When Ag3SiTe4 (001) [I-42m] is calculated with the study of adsorption in HSE06+D4 (starting from r2SCAN+rVV10's structures), the S* adsorption energy ΔE_ads (hybrid DFT, HSE06+D4) is 0.44 eV.